First-principles data

r2SCAN+U run on Ni3Fe2Ti(PO4)6 (R3) finished: mean Ni Bader volume = 8.3 Å3, mean Fe Bader volume = 8.3 Å3, mean Ti Bader volume = 6.8 Å3, mean P Bader volume = 2.8 Å3, mean O Bader volume = 14.8 Å3
r²SCAN run on Ba7EuIr2O12 (R32) finished: mean Ba Bader volume = 23.5 Å3, mean Eu Bader volume = 16.9 Å3, mean Ir Bader volume = 12.6 Å3, mean O Bader volume = 13.9 Å3
r2SCAN+U run on strontium iron hafnium oxide (Sr2FeHfO6) (P4/mmm) finished: mean Sr Bader volume = 16.2 Å3, mean Fe Bader volume = 7.0 Å3, mean Hf Bader volume = 9.3 Å3, mean O Bader volume = 13.2 Å3
r²SCAN run on EuFe2Si2 (I4/mmm) finished: mean Eu Bader volume = 17.6 Å3, mean Fe Bader volume = 13.6 Å3, mean Si Bader volume = 18.3 Å3